First-principles data

[PET-OMat-S (machine-learned potential)] monoclinic Pt3PdSi4 in Pm: volume of the conventional unit cell = 122.1 Å³, number of formula units Z = 1
[r2SCAN+rVV10] tetragonal NaAlTe2 in I4/mcm: unit cell volume (16 atoms) = 459.4 Å³, volume per atom = 28.71 Å³
[r2SCAN+D3(BJ)-ATM+SOC] Ti2ZnAl3 in P63/mmc: volume of the unit cell = 183.2 Å³, number of atoms in the cell = 12
[PET-OMat-S (machine-learned potential)] cubic NaCaP in F-43m: cell volume = 312.0 Å³, number of formula units Z = 4, volume per atom = 26.00 Å³
[r2SCAN+D4] orthorhombic PtBr2 in Pnnm: cell volume V = 163.1 Å³, number of formula units Z = 2, volume per atom = 27.19 Å³
[HISS] Nb2Mn3Rh in P63/mmc (remark: doubtful: it relaxed to a cell whose proportions differ from the given one's by over 8%): cell volume (Z = 2) = 161.6 Å³
[PBEsol] rhombohedral ordered Mg0.5Cd0.5S in R3m: conventional cell volume (hexagonal axes) = 283.7 Å³, number of atoms in the cell = 12
[r2SCAN] orthorhombic Ca3MgZn3 in Imm2: cell volume = 363.1 Å³, number of atoms in the cell = 14
[r2SCAN] monoclinic Lu3Ni4Ir2B3 in C2: volume of the conventional unit cell (24 atoms) = 326.2 Å³
[LDA] CuAu-ordered Ga2PAs in P-4m2: unit-cell volume = 84.62 Å³, number of formula units Z = 1, volume per atom = 21.16 Å³
[r2SCAN] orthorhombic KLaNiN2 in Cmce: unit cell volume = 748.0 Å³, number of atoms in the cell = 40, volume per atom = 18.70 Å³
[revTPSS] hexagonal LaBr3: cell volume (8 atoms) = 252.2 Å³, volume per atom = 31.53 Å³
[PBEsol] orthorhombic NaTaO3 in Pnma: conventional cell volume = 235.7 Å³, number of atoms in the cell = 20
[PBEsol] monoclinic K3NaN4I2 in Cm: conventional cell volume = 527.2 Å³, number of atoms in the cell = 20
[r2SCAN+rVV10] tetragonal Ga2S3 in I-4: unit cell volume = 902.8 Å³, number of formula units Z = 8
[HSE06] orthorhombic Au2GaAl2 in Cmc21: unit cell volume (20 atoms) = 356.5 Å³